First-principles data

Calculations on SrAl2(PO4)2F2 [P212121] with DFT (r2SCAN) yield an ion-clamped dielectric constant of 2.55, a phonon contribution to the static permittivity of 5.37, a refraction index of 1.60, a Δn of 0.029, a below-gap reflectance of 0.053 and a high-frequency polarizability α∞ of 13.9 Å³ per formula unit.
Calculations on ilmenite-type TiSnO3 [R-3] with hybrid DFT (HSE06) yield an ion-clamped dielectric constant of 5.20, a refraction index of 2.28, a Δn of 0.179, a below-gap reflectance of 0.152 and a high-frequency polarizability α∞ of 10.6 Å³ per formula unit.